Ca4Bi2O (No. 139) by r²SCAN => volume of the unit cell (14 atoms) 369.6 Å³
HfZr2TiN4 (No. 10) by r²SCAN => unit cell volume 90.69 Å³, number of formula units Z 1, volume per atom 11.34 Å³
LaPtNiZn (R3m) by PET-OMat-S (machine-learned potential) => volume of the conventional unit cell (hexagonal axes, 12 atoms) 238.1 Å³
Ga4PAs3 (I-42m) by r²SCAN => cell volume V 353.2 Å³, number of formula units Z 2
NaMg2InSe4 (No. 40) by r²SCAN => unit cell volume (Z = 4) 900.8 Å³
Nb4Ag (No. 69) by GGA-PBEsol => unit cell volume 345.3 Å³, number of atoms in the cell 20
In2AsBi (No. 122) by GGA-PBEsol => volume of the unit cell (Z = 4) 522.6 Å³
BaLaMnF7 (P-1) by r2SCAN+U => cell volume V 304.4 Å³, number of atoms in the cell 20, volume per atom 15.22 Å³